Computed values

| Crystal | Space group | Method | Remark | Formation energy from the elements [eV/atom] | measured |
|---|---|---|---|---|---|
| TiMoAuAl | Pmmm | r²SCAN | - | -0.41 | - |
| LaBiO4 | C2/c | r²SCAN | - | -2.16 | - |
| TaRu2Cu | I-4m2 | r²SCAN+rVV10 | - | -0.05 | - |
| Li2Sc2Hf3N6 | R-3m | r²SCAN | - | -1.81 | - |
| VPdPt | Fddd | mBEEF | doubtful: it includes the strain energy of another functional's geometry | -0.53 | - |
| CsAgCu2Se2 | C2/m | r²SCAN+rVV10 | - | -0.48 | - |
| SrGa4O7 | C2/c | HSE06 | - | -2.19 | - |
| K3ZnBr5 | I4/mcm | r²SCAN+rVV10 | - | -1.68 | - |
| PdPt7Sn | Imm2 | PBEsol | - | -0.18 | - |
| vacancy-ordered double perovskite cesium hexachlorotellurate(IV) | - | r²SCAN | - | -1.52 | - |
| Ca2Sb2Te5 | P-3m1 | r²SCAN+rVV10 | - | -0.89 | - |
| K4Pt2S2TeSe | Cm | HSE06 | - | -1.02 | - |
| Mg17PdZn11 | Cm | r²SCAN | - | -0.12 | - |
| A15 V3Ge | Pm-3n | rSCAN | doubtful: it includes the strain energy of another functional's geometry | -0.38 | formation enthalpy = -141.2 kJ/mol (cubic, 298 K) |
| ScAlZrSe5 | P-1 | r²SCAN+rVV10 | - | -1.45 | - |
| Li2Tl2SSe3 | C2 | r²SCAN | - | -0.75 | - |